Simulation summary

r2SCAN+rVV10 predicts that cesium lithium protactinium sulfide (CsLiPaS3) (space group Cmcm) has a sizes of spin moments (with spin-orbit coupling, Pa) of 0.85 μB.

vdW-DF-C09 predicts that a sheet of NbS2 (space group P-6m2) (2 layers) has a cleavage energy of 0.6 J/m2.

r²SCAN predicts that Na2CoS2 (space group Ibam) has a volume of 20 Å³/atom.

r²SCAN gives α-zinc borate phosphate a distance to the next valence band of 0.07 eV.

r2SCAN+rVV10 predicts that V2Te (space group P4/nmm) has a net moment of 0.0 μB/atom.

LAK gives zirconium tungsten hafnium carbide (ZrW2HfC4) (space group C2/m) (remark: doubtful: it includes the strain energy of another functional's geometry) an energy of formation of -0.4 eV/atom.

r²SCAN gives Ce4N2Se3 (space group C2/c) a field gradient Vzz (N) of 0.56 ×10²¹ V/m², a field gradient's asymmetry (N) of 0.89, a quadrupole coupling size (N) of 0.275 MHz and a highest NQR line (N) of 0.268 MHz.

r2SCAN+U predicts that barium manganese oxide (Ba4Mn2O7) (space group Cmce) has a bulk over shear modulus of 2.01, a longitudinal sound speed of 5.11 km/s, a transverse sound speed of 2.79 km/s, a mean sound speed of 3.11 km/s, a Debye temperature of 366 K and a minimum lattice thermal conductivity of 0.92 W/(m K).

HSE06 predicts that F on S's site in HfS3 (space group Cmcm) (site 4c at 0 0.72 0.25) has a transition level above valence band (+1/-1) of 1.44 eV and a transition level below conduction band (+1/-1) of 0.35 eV.

PBEsol predicts that silver sodium tin chloride (AgNaSn2Cl6) (space group R3) has a static permittivity of 18.

r²SCAN predicts that scandium orthoaluminate (ScAlO3) (space group P63/mmc) has an energy of formation of -3.2 eV/atom.

r2SCAN+SOC gives tellurium(IV) oxide (TeO2) (space group P-1) a valence spin splitting of 0.00 meV, a valence spin splitting coefficient α of 0.00 eV Å, a conduction spin splitting of 0.00 meV and a conduction spin splitting coefficient α of 0.00 eV Å.

r2SCAN with HSE06 band edges predicts that an ErAs/AlGaN2(000-1) Schottky contact (remark: this method failed its lab check; 4f levels left out) has an electron barrier of 1.69 eV and a hole barrier of 2.49 eV.

r²SCAN predicts that Ir-193 Moessbauer spectrometry of copper iridium sulfide (CuIrS2) (space group C2/m) has an isomer shift against Ir metal (Ir) of -0.69 mm/s.

r²SCAN predicts that Ca8PdAu5 (space group I-4) (remark: metallic, and in good metals electrons carry most of the heat) has a bulk over shear modulus of 3.11, a longitudinal sound speed of 3.14 km/s, a transverse sound speed of 1.49 km/s, a mean sound speed of 1.68 km/s, a Debye temperature of 168 K and a minimum lattice thermal conductivity of 0.39 W/(m K).

r²SCAN gives tantalum niobium nitride (TaNb2N3) (space group R32) an elastic constant C44 of 234.6 GPa, a Poisson's ratio (Hill average) of 0.216, a longitudinal speed of sound in a polycrystal of 7.948 km/s, a transverse speed of sound in a polycrystal of 4.786 km/s and an elastic Debye temperature of 712.2 K.

r²SCAN gives Tm3PbC (space group Pm-3m) a plasma frequency of 3.53 eV, a rms Fermi velocity of 5.02 ×10⁵ m/s and a resistivity times mean free path of 20.2 ×10⁻¹⁶ Ω m².

r²SCAN predicts that Cu4Zn2Ga3 (space group C2/m) has a resistivity times mean free path along worst axis of 13.6 ×10⁻¹⁶ Ω m².

PBEsol+DMFT predicts that copper iridium chloride (CuIrCl6) (space group C2/m) has a largest lasting moment of a d shell in the paramagnet of 0.000 μB, a largest instantaneous moment of a d shell of 0.120 μB and a mass enhancement of the quasiparticles of 1.000.

r2SCAN+rVV10 gives the HNiOCl (11-20) surface (space group P63mc) (8.3 Å film) a largest spin moment on one atom of 1.656 μB.

HSE06 gives magnesium molybdenum fluoride (MgMoF6) (space group C2/m) a calculated least direct gap of 2.33 eV.

r2SCAN+U and HSE06 gives manganese gallium molybdenum oxide (MnGaMoO6) (space group P42nm) (remark: signs depend on the cell's orientation) a piezoelectric stress coefficient (e15) of -0.29 C/m², a piezoelectric stress coefficient (e31) of -0.16 C/m² and a piezoelectric stress coefficient (e33) of 0.03 C/m².

r2SCAN+rVV10 predicts that In4SnTe3 (space group I4/mcm) has a colour CIELAB (L*) of 85, a colour CIELAB (a*) of 1, a colour CIELAB (b*) of 1 and a colour CIELAB (C*) of 1.

r²SCAN gives KMg(NH)(NH2) (space group Pnma) an elastic constant (C11) of 25.0 GPa, an elastic constant (C12) of 13.8 GPa, an elastic constant (C13) of 12.4 GPa, an elastic constant (C22) of 80.4 GPa, an elastic constant (C23) of 8.5 GPa and an elastic constant (C33) of 23.5 GPa.

HSE06+SOC gives n-type conduction in barium magnesium fluoride (Ba2Mg3F10) (space group C2/m) a Seebeck coefficient at 600 K (doping 1e+18 per cm³) of -495 μV/K, a Seebeck coefficient at 600 K (doping 1e+19 per cm³) of -300 μV/K and a Seebeck coefficient at 600 K (doping 1e+20 per cm³) of -126 μV/K.

r2SCAN+rVV10 gives monolayer Bi2Se3 on Pt(111) a unrelaxed work of separation of 1.18 J/m², a spacing of 2.28 Å, a work function of the contact of 5.86 eV and a change of vacuum level on adding the sheet of -0.849 eV.

r2SCAN+rVV10 predicts that C35H18N16Si31 glass (2.638 g/cm3) (remark: a learned potential made the glass) has a harmonic heat capacity (100 K) of 0.170 J/(g K), a harmonic heat capacity (150 K) of 0.337 J/(g K), a harmonic heat capacity (200 K) of 0.500 J/(g K), a harmonic heat capacity (250 K) of 0.649 J/(g K), a harmonic heat capacity (300 K) of 0.779 J/(g K) and a harmonic heat capacity (400 K) of 0.982 J/(g K).

HSE06 predicts that the Si_Ga–V_Ga complex in indium gallium zinc oxide (InGaZnO4) (space group P2/m) (an ordered alloy) (remark: Si_Ga–v_Ga can rearrange into a lower defect; shallow levels aren't counted) has a lowest stable charge of -2 e.

r2SCAN+rVV10 gives the PaAs(100)/InGaAs2(001) [zincblende (100)] interface (remark: this method failed a lab check: work of separation) a work of separation of 1.69 J/m².

r²SCAN gives nickel palladium arsenide (NiPdAs) (space group P-62m) a resistivity rise at 300 K of 0.35 % per K, a resistivity at 77 K of 7.7 μΩ cm, a resistivity of 8nm wire along best of three axes at 300 K of 53 μΩ cm, a current weighted mean free path at 300 K of 3.8 nm, a Drude lifetime at 300 K of 7.8 fs and an electronic thermal conductivity by Wiedemann Franz at 300 K of 19 W/(m K).

r2SCAN with HSE06 band edges predicts that C on Sn's site in Ba2Sn (space group Pnma) has a transition level above valence band (+2/+1) of 0.12 eV, a transition level below conduction band (+2/+1) of 0.25 eV, a transition level above valence band (+1/0) of 0.15 eV and a transition level below conduction band (+1/0) of 0.22 eV.

r2SCAN+U predicts that PuO2Cl2 (space group Pnma) has a sizes of spin moments (with spin-orbit coupling, Pu) of 1.50 μB and a net spin moment (with spin-orbit coupling) of 1.88 μB per formula unit.